crystal, symmetry, method, b-axis hole effective mass [m_0], hole effective mass along the c axis [m_0]
KNaSrCl4, Imma, r2SCAN+rVV10, 3.6, 6.6